SbPSe3 (R3m) | r2SCAN+rVV10 | cell volume V (hexagonal axes): 359.2 Å³ | number of formula units Z: 3
YCrNi4 (F-43m) | PET-OMat-S (machine-learned potential) | volume of the unit cell (24 atoms): 330.1 Å³
Ba4Pt3Ge (Pmm2) | DFT (r2SCAN) | unit-cell volume: 248.6 Å³ | number of formula units Z: 1 | volume per atom: 31.08 Å³
AlTaO4 (C2/m) | DFT (r2SCAN) | cell volume V: 282.0 Å³ | number of atoms in the cell: 24
Ge3SeTe2 (Immm) | DFT-PBEsol | unit cell volume (Z = 2): 291.5 Å³
γ′-Ni3Al (Pm-3m) | r2SCANh | volume of the conventional unit cell: 43.60 Å³ | number of atoms in the cell: 4
Sr2Zr3N5 (P2_1/m) | DFT (r2SCAN) | volume of the unit cell: 281.8 Å³ | number of atoms in the cell: 20 | volume per atom: 14.09 Å³
LiClF4 (I-4) | DFT-PBEsol | unit cell volume (Z = 2): 183.9 Å³ | volume per atom: 15.33 Å³
K3Y2PuS6 (C2/m) | r2SCAN+rVV10 | conventional cell volume (Z = 2): 622.6 Å³ | volume per atom: 25.94 Å³
La4N2S3 (Pnnm) | DFT-PBE | conventional cell volume (18 atoms): 432.1 Å³
Pr3Ni6Si2 (Im-3m) | DFT (r2SCAN) | conventional cell volume (44 atoms): 712.4 Å³
Ca5(PO4)3Br (P63/m) | DFT (r2SCAN) | unit cell volume: 557.3 Å³ | number of atoms in the cell: 42 | volume per atom: 13.27 Å³